Calculated properties

formula, space group, method, result
Ba2Ag5SbSe5S, Cm, r2SCAN+rVV10, unit cell volume (Z = 2) 700.1 Å³; volume per atom 25.00 Å³
Ti3GaC, Cmcm, MACE-MPA-0 (machine-learned potential), unit cell volume 281.4 Å³; number of formula units Z 4
wurtzite zinc oxide, -, rigid-ion Morse (force field), volume of the conventional unit cell 46.52 Å³; number of atoms in the cell 4
TaRu3 intermetallic, Pm-3m, r2SCAN meta-GGA, unit cell volume (Z = 1) 58.29 Å³
CrSeCl, P3m1, r2SCAN+rVV10, conventional cell volume 64.35 Å³; number of atoms in the cell 3
CdGeNAs, P3m1, DFT (PBE), volume of the unit cell 80.82 Å³; number of atoms in the cell 4
rock salt scandium monosulfide, -, DFT (PBEsol), unit-cell volume 136.3 Å³; number of atoms in the cell 8
ZrTi2Pd3Zn6 intermetallic, Imm2, DFT (PBEsol), cell volume (Z = 2) 353.9 Å³
barium strontium chromium oxide BaSrCrO4, P21/m, r2SCAN meta-GGA, cell volume (Z = 2) 236.9 Å³
olivine-type Mg2SiSe4, -, r2SCAN meta-GGA, unit cell volume 656.3 Å³; number of formula units Z 4
potassium barium chromium chloride K2BaCrCl6, P-1, r2SCAN+rVV10, conventional cell volume 552.4 Å³; number of formula units Z 2; volume per atom 27.62 Å³
MgZn3O4, Pm, SevenNet-0 (machine-learned potential), cell volume 98.91 Å³; number of formula units Z 1
La3Pd3Bi4 intermetallic, I-43d, r2SCAN+rVV10, unit cell volume (Z = 4) 1050 Å³; volume per atom 26.25 Å³
Ta2Si6CGe7, P3m1, DFT (PBEsol), volume of the conventional unit cell (Z = 1) 322.6 Å³
ordered Sn0.75Ge0.25, P-4m2, r2SCAN meta-GGA, volume of the unit cell 128.2 Å³; number of atoms in the cell 4
Hf2Pd12Cu2I3, P-4m2, r2SCAN+rVV10, unit cell volume (19 atoms) 354.2 Å³
LaPdAl5 intermetallic, P4/mmm, DFT (PBEsol), cell volume (7 atoms) 134.7 Å³
calcium disulfide, I4/mcm, DFT (PBEsol), unit cell volume (Z = 4) 242.2 Å³
rubidium copper zirconium selenide RbCuZrSe3, Cmcm, RPBE, unit cell volume (24 atoms) 662.9 Å³
thiourea, P4/nmm, r2SCAN+D3(BJ), unit cell volume (Z = 2) 174.7 Å³
manganese vanadium chloride MnV2Cl6, Pnn2, r2SCAN+U+rVV10, volume of the conventional unit cell (Z = 2) 394.6 Å³; volume per atom 21.92 Å³
Sc8Se7S5, C2, r2SCAN meta-GGA, cell volume V 919.5 Å³; number of formula units Z 2
scandium indium nitride Sc2InN3, C2/m, PET-OMAD-S (machine-learned potential), unit cell volume 278.9 Å³; number of formula units Z 4
SrCaTa2O4N2, P21, HSE06 hybrid DFT, volume of the unit cell 253.0 Å³; number of atoms in the cell 20; volume per atom 12.65 Å³
Sr2YGeS5, Cmc21, r2SCAN meta-GGA, unit cell volume 883.1 Å³; number of formula units Z 4; volume per atom 24.53 Å³
RhNiAl2 intermetallic, P4/mmm, SevenNet-l3i5 (machine-learned potential), unit cell volume (4 atoms) 52.04 Å³
BaGaBi, P3m1, DFT (PBEsol), conventional cell volume 97.64 Å³; number of atoms in the cell 3; volume per atom 32.55 Å³
AgCuS, Cmcm, r2SCAN meta-GGA, volume of the conventional unit cell (12 atoms) 220.0 Å³
MoN2, P-6m2, r2SCAN meta-GGA, volume of the unit cell 28.35 Å³; number of atoms in the cell 3; volume per atom 9.448 Å³
bismuth diselenide, R-3m, r2SCAN+D4, "volume of the conventional unit cell (hexagonal axes, 9 atoms) 250.0 Å³"
vacancy-ordered double perovskite cesium hexachlorostannate, -, DFT (PBE), cell volume V (36 atoms) 1237 Å³; volume per atom 34.37 Å³
gallium aluminum nitride GaAl3N4, R-3m, TM, unit cell volume (hexagonal axes) 204.9 Å³; number of formula units Z 3